Simulation summary

| Compound | Symmetry | System | Method | Remark | Result |
|---|---|---|---|---|---|
| BaCa2Ti2H14 | I4/mmm | hole carriers | r2SCAN+SOC | - | highest power factor over relaxation time (300 K) 8.8 ×10¹⁰ W/(m K² s); highest power factor over relaxation time (600 K) 17 ×10¹⁰ W/(m K² s); highest power factor over relaxation time (900 K) 24 ×10¹⁰ W/(m K² s) |
| In4Ga2PAs5 | Pmm2 | - | HISS | - | calculated widest gap near the Fermi level 1.113 eV; calculated gap between filled and empty levels 1.113 eV |
| Mg2CrPd8 | C2/m | - | r²SCAN | - | plasma frequency 2.72 eV; rms Fermi velocity 2.39 ×10⁵ m/s; resistivity times mean free path 19.1 ×10⁻¹⁶ Ω m²; lowest plasma frequency 2.52 eV; highest plasma frequency 2.90 eV; resistivity times mean free path along best axis 17.5 ×10⁻¹⁶ Ω m² |
| InAs/Al0.5Ga0.5As0.3125Sb0.6875 heterostructure on GaSb(001) | - | - | HSE06+SOC | - | electron barrier from the first layer into the second 1.04 eV; hole barrier from the first layer into the second -0.275 eV; calculated first layer's gap 0.263 eV; calculated second layer's gap 1.02 eV |
| Y3Co2 | Cmmm | - | r²SCAN | - | resistivity times mean free path along worst axis 55.4 ×10⁻¹⁶ Ω m² |
| Mg14VZn | P-6m2 | - | r²SCAN | - | net magnetic moment 0.00 μB/atom |
| TiNiRhAu | Pmmm | - | r²SCAN | - | mean Bader charge (Ti) 1.56 e; mean Bader charge (Ni) -0.09 e; mean Bader charge (Rh) -0.62 e; mean Bader charge (Au) -0.85 e |
| Ti4Pd3PtGe4 | P-43m | - | r²SCAN | doubtful | mean electronic relative permittivity 19.36; long-wavelength refractive index (mean over directions) 4.399 |